Simulation summary

r2SCAN run on Hf4CN (No. 109) finished: interband ε2 (3 eV) = 9.4, interband ε2 (5 eV) = 8.4
r2SCAN run on Sn4Cu4Sr3 (No. 217), 119Sn Mössbauer parameters finished: isomer shift against CaSnO3 or SnO2 (Sn) = 1.98 mm/s, quadrupole splitting (Sn) = 0.26 mm/s, field gradient Vzz (Sn) = -3.13 ×10²¹ V/m², field gradient's asymmetry (Sn) = 0.00
r2SCAN+rVV10 with HSE06 band edges run on SnTiO3 (No. 11), In_{Sn}, at the chemical potential limit most favorable to the defect finished: formation energy with Fermi level at valence band top (charge +1) = -0.20 eV, formation energy with Fermi level at valence band top (charge 0) = 0.97 eV, formation energy with Fermi level at valence band top (charge -1) = 2.23 eV
r2SCAN run on Tl2PdEu (No. 63) finished: interband ε2 (3 eV) = 12, interband ε2 (5 eV) = 4.5
r2SCAN+U run on KMn3AlO8 (Cm) finished: volume = 10.4 Å³ per atom
r2SCAN run on Sn3Au4Ba2Sb (No. 115) finished: states at Fermi level with spin-orbit coupling = 0.46 per eV per atom
r2SCAN run on TlCuO2 (R-3m) finished: magnetic moment = 0.00 μB per atom
r2SCAN with HSE06 band edges run on V2Bi4O11 (No. 2), Bi_{i} (remark: further charges may be stable) finished: transition level above valence band (+3/+2) = 2.33 eV, transition level above valence band (+2/+1) = 2.71 eV, transition level below conduction band (+2/+1) = 0.59 eV